DFT results

Crystal & Case & Method & Remark & Result \\
\hline
amorphous SnO2 & O vacancy, mean over sites & HSE06 & this method missed its lab check; a learned potential made the glass & vertical level above valence band (charge 0 to +1) 0.94 eV; vertical level below conduction band (charge 0 to +1) 1.36 eV \\
a-WO$_{3}$ & Cl interstitial (Cl$_\text{i}$), site average & HSE06 & this method missed its lab check; a learned potential made the glass; often inside a band & vertical level above valence band (charge 0 to -1) 3.59 eV; vertical level below conduction band (charge 0 to -1) 0.17 eV \\
a-Al$_{3}$NO$_{3}$ & substitutional Cl impurity at the N site (Cl$_\text{N}$), site average & HSE06 & this method missed its lab check in oxides; a learned potential made the glass; only 1 of 6 sites gave a value & vertical level above valence band (charge 0 to -1) 5.49 eV; vertical level below conduction band (charge 0 to -1) -0.72 eV \\
a-ZrO$_{2}$ & substitutional Pb impurity at the Zr site (Pb$_\text{Zr}$), site average & HSE06 & this method missed its lab check; a learned potential made the glass; only 1 of 6 sites gave a value & vertical level above valence band (charge 0 to +1) -0.14 eV; vertical level below conduction band (charge 0 to +1) 5.42 eV \\
a-AlN & substitutional vanadium impurity at the Al site, site average & HSE06 & this method missed its lab check in oxides; a learned potential made the glass; only 2 of 6 sites gave a value & vertical level above valence band (charge +1 to +2) -0.02 eV; vertical level below conduction band (charge +1 to +2) 3.56 eV; vertical level above valence band (charge 0 to -1) 3.86 eV; vertical level below conduction band (charge 0 to -1) -0.28 eV \\
a-InGaZnO$_{4}$ & substitutional Se impurity at the In site (Se$_\text{In}$), site average & HSE06 & this method missed its lab check; a learned potential made the glass; only 3 of 6 sites gave a value; often inside a band & vertical level above valence band (charge +2 to +3) -0.66 eV; vertical level below conduction band (charge +2 to +3) 3.29 eV; vertical level above valence band (charge +1 to +2) -0.34 eV; vertical level below conduction band (charge +1 to +2) 3.03 eV \\
a-Ta$_{2}$O$_{5}$ & O vacancy defect (Vac$_\text{O}$), site average & HSE06 & this method missed its lab check; a learned potential made the glass & vertical level above valence band (charge -2 to -1) 3.73 eV; vertical level below conduction band (charge -2 to -1) 1.15 eV \\
a-Al$_{2}$O$_{3}$ & substitutional Mg impurity at the Al site (Mg$_\text{Al}$), site average & HSE06 & this method missed its lab check; a learned potential made the glass; only 3 of 6 sites gave a value & vertical level above valence band (charge 0 to -1) 2.73 eV; vertical level below conduction band (charge 0 to -1) 2.81 eV \\
amorphous HfAl2O5 & Nb on Al's site, mean over sites & HSE06 & this method missed its lab check; a learned potential made the glass & vertical level above valence band (charge +2 to +1) 4.47 eV; vertical level below conduction band (charge +2 to +1) 1.26 eV; vertical level above valence band (charge +1 to +2) 1.97 eV; vertical level below conduction band (charge +1 to +2) 3.77 eV; vertical level above valence band (charge +1 to 0) 5.49 eV; vertical level below conduction band (charge +1 to 0) 0.24 eV \\
a-HfSiO$_{4}$ & Al interstitial (Al$_\text{i}$), site average & HSE06 & this method missed its lab check; a learned potential made the glass; only 3 of 6 sites gave a value & vertical level above valence band (charge +2 to +1) 5.05 eV; vertical level below conduction band (charge +2 to +1) 0.86 eV \\
a-SiN$_{1.333}$ & Br interstitial (Br$_\text{i}$), site average & HSE06 & this method missed its lab check in oxides; a learned potential made the glass; only 3 of 6 sites gave a value & vertical level above valence band (charge 0 to +1) -0.03 eV; vertical level below conduction band (charge 0 to +1) 4.30 eV \\
amorphous Ga2O3 & Gd on Ga's site, mean over sites & HSE06 & this method missed its lab check; a learned potential made the glass; only 1 of 6 sites gave a value & vertical level above valence band (charge 0 to +1) -0.19 eV; vertical level below conduction band (charge 0 to +1) 3.90 eV \\
a-Hf$_{2}$Si$_{2}$N$_{2}$O$_{5}$ & holes trapped by the film itself, site average & HSE06 & this method missed its lab check in oxides; a learned potential made the glass & vertical level above valence band (charge +1 to 0) 1.99 eV; vertical level below conduction band (charge +1 to 0) 2.39 eV \\
a-HfO$_{2}$ & substitutional Ag impurity at the Hf site (Ag$_\text{Hf}$), site average & HSE06 & this method missed its lab check; a learned potential made the glass; only 3 of 6 sites gave a value & vertical level above valence band (charge -1 to 0) 0.16 eV; vertical level below conduction band (charge -1 to 0) 5.46 eV \\
amorphous TeO2 & Ti on Te's site, mean over sites & HSE06 & this method missed its lab check; a learned potential made the glass & vertical level above valence band (charge -1 to 0) 1.67 eV; vertical level below conduction band (charge -1 to 0) 2.23 eV \\
a-La$_{2}$O$_{3}$ & substitutional Zn impurity at the La site (Zn$_\text{La}$), site average & HSE06 & this method missed its lab check; a learned potential made the glass & vertical level above valence band (charge 0 to -1) 2.38 eV; vertical level below conduction band (charge 0 to -1) 2.38 eV \\
a-Si$_{2}$N$_{2}$O & substitutional Ru impurity at the Si site (Ru$_\text{Si}$), site average & HSE06 & this method missed its lab check in oxides; a learned potential made the glass & vertical level above valence band (charge +2 to +1) 0.24 eV; vertical level below conduction band (charge +2 to +1) 4.57 eV; vertical level above valence band (charge +1 to 0) 1.68 eV; vertical level below conduction band (charge +1 to 0) 3.00 eV; vertical level above valence band (charge 0 to +1) 0.33 eV; vertical level below conduction band (charge 0 to +1) 4.46 eV \\
amorphous Al2SiO5 & interstitial C, mean over sites & HSE06 & this method missed its lab check; a learned potential made the glass; HSE06 spreads holes too much in silica; often inside a band & vertical level above valence band (charge 0 to -1) 5.92 eV; vertical level below conduction band (charge 0 to -1) -0.18 eV; vertical level above valence band (charge -1 to -2) 6.72 eV; vertical level below conduction band (charge -1 to -2) -0.98 eV \\
a-Sc$_{2}$O$_{3}$ & N interstitial (N$_\text{i}$), site average & HSE06 & this method missed its lab check; a learned potential made the glass & vertical level above valence band (charge -3 to -2) 1.37 eV; vertical level below conduction band (charge -3 to -2) 4.10 eV \\